Formula & Space group & Method & Net magnetic moment [μB per formula unit] \\
\hline
sodium aluminate (NaAlO$_2$) & Fd$\bar{3}$m & r2SCAN & 0.00 \\